Simulation summary

At the r2SCAN + spin-orbit coupling level, conduction electrons in tetragonal WO3 (P4/nmm) (remark: The undoped crystal's own electrons and holes change the coefficient by 10 μV/K or more up to 10¹⁸ per cm³ at 900 K, and the second set's often at heavier doping and lower temperature too. Those values hang on the gap, and on giving electrons and holes the same relaxation time. r2SCAN usually makes a gap too narrow. HSE06 gives these bands a gap of 1.70 eV) shows a Seebeck coefficient at 300 K (doping 1e+18 per cm³) of -497 μV/K, a Seebeck coefficient at 300 K (doping 1e+19 per cm³) of -301 μV/K, a Seebeck coefficient at 300 K (doping 1e+20 per cm³) of -117 μV/K and a Seebeck coefficient at 300 K (doping 1e+21 per cm³) of -15 μV/K.
According to r2SCAN + spin-orbit coupling, valence-band holes in Li5NbO5 (C2/m) has a Seebeck coefficient at 300 K (doping 1e+18 per cm³) of 730 μV/K, a Seebeck coefficient at 300 K (doping 1e+19 per cm³) of 531 μV/K, a Seebeck coefficient at 300 K (doping 1e+20 per cm³) of 334 μV/K and a Seebeck coefficient at 300 K (doping 1e+21 per cm³) of 148 μV/K.
At the r2SCAN + spin-orbit coupling level, electrons in BiRe2O6 (C2/c) (remark: The undoped crystal's own electrons and holes change the coefficient by 10 μV/K or more up to 10²¹ per cm³ at 300 K, up to 10²¹ at 600 K and up to 10²¹ at 900 K, and the second set's often at heavier doping and lower temperature too. Those values hang on the overlap, and on giving electrons and holes the same relaxation time. r2SCAN can close a real gap. HSE06 gives these bands no gap) shows a Seebeck coefficient at 300 K (doping 1e+18 per cm³) of -11 μV/K, a Seebeck coefficient at 300 K (doping 1e+19 per cm³) of -11 μV/K, a Seebeck coefficient at 300 K (doping 1e+20 per cm³) of -10 μV/K and a Seebeck coefficient at 300 K (doping 1e+21 per cm³) of -3 μV/K.
At the r2SCAN + spin-orbit coupling level, holes in Cs3CdH5 (I4/mcm) shows a Seebeck coefficient at 300 K (doping 1e+18 per cm³) of 476 μV/K, a Seebeck coefficient at 300 K (doping 1e+19 per cm³) of 281 μV/K, a Seebeck coefficient at 300 K (doping 1e+20 per cm³) of 113 μV/K and a Seebeck coefficient at 300 K (doping 1e+21 per cm³) of 34 μV/K.
According to r2SCAN + spin-orbit coupling, electrons in K2UO4 (I4/mmm) (remark: The undoped crystal's own electrons and holes change the coefficient by 10 μV/K or more up to 10¹⁸ per cm³ at 900 K, and the second set's often at heavier doping and lower temperature too. Those values hang on the gap, and on giving electrons and holes the same relaxation time. r2SCAN usually makes a gap too narrow. HSE06 gives these bands a gap of 3.20 eV; The electrons are so heavy that they may hop rather than move in bands, which the calculation assumes) has a Seebeck coefficient at 300 K (doping 1e+18 per cm³) of -718 μV/K, a Seebeck coefficient at 300 K (doping 1e+19 per cm³) of -519 μV/K, a Seebeck coefficient at 300 K (doping 1e+20 per cm³) of -322 μV/K and a Seebeck coefficient at 300 K (doping 1e+21 per cm³) of -134 μV/K.
According to HSE06 + spin-orbit coupling, valence-band holes in Bi3SbS6 (P21/m) has a Seebeck coefficient at 300 K (doping 1e+18 per cm³) of 603 μV/K, a Seebeck coefficient at 300 K (doping 1e+19 per cm³) of 405 μV/K, a Seebeck coefficient at 300 K (doping 1e+20 per cm³) of 216 μV/K and a Seebeck coefficient at 300 K (doping 1e+21 per cm³) of 70 μV/K.
According to HSE06 + spin-orbit coupling, conduction electrons in orthorhombic PbZrO3 has a Seebeck coefficient at 300 K (doping 1e+18 per cm³) of -384 μV/K, a Seebeck coefficient at 300 K (doping 1e+19 per cm³) of -196 μV/K, a Seebeck coefficient at 300 K (doping 1e+20 per cm³) of -64 μV/K and a Seebeck coefficient at 300 K (doping 1e+21 per cm³) of -19 μV/K.
According to HSE06 + spin-orbit coupling, conduction electrons in LiBaAs (P-6m2) has a Seebeck coefficient at 300 K (doping 1e+18 per cm³) of -326 μV/K, a Seebeck coefficient at 300 K (doping 1e+19 per cm³) of -148 μV/K, a Seebeck coefficient at 300 K (doping 1e+20 per cm³) of -48 μV/K and a Seebeck coefficient at 300 K (doping 1e+21 per cm³) of -86 μV/K.
According to r2SCAN + spin-orbit coupling, electrons in PbCl2-type ThS2 (Pnma) has a Seebeck coefficient at 300 K (doping 1e+18 per cm³) of -465 μV/K, a Seebeck coefficient at 300 K (doping 1e+19 per cm³) of -270 μV/K, a Seebeck coefficient at 300 K (doping 1e+20 per cm³) of -102 μV/K and a Seebeck coefficient at 300 K (doping 1e+21 per cm³) of -23 μV/K.
According to r2SCAN + spin-orbit coupling, conduction electrons in cubic Rb2KInF6 has a Seebeck coefficient at 300 K (doping 1e+18 per cm³) of -418 μV/K, a Seebeck coefficient at 300 K (doping 1e+19 per cm³) of -226 μV/K and a Seebeck coefficient at 300 K (doping 1e+20 per cm³) of -75 μV/K.
At the HSE06 + spin-orbit coupling level, conduction electrons in SbS (P-3m1) shows a Seebeck coefficient at 300 K (doping 1e+18 per cm³) of -80 μV/K, a Seebeck coefficient at 300 K (doping 1e+19 per cm³) of -102 μV/K and a Seebeck coefficient at 300 K (doping 1e+20 per cm³) of -15 μV/K.
According to HSE06 + spin-orbit coupling, conduction electrons in Sn2O(CN2) (Pccn) has a Seebeck coefficient at 300 K (doping 1e+18 per cm³) of -461 μV/K, a Seebeck coefficient at 300 K (doping 1e+19 per cm³) of -267 μV/K, a Seebeck coefficient at 300 K (doping 1e+20 per cm³) of -107 μV/K and a Seebeck coefficient at 300 K (doping 1e+21 per cm³) of -38 μV/K.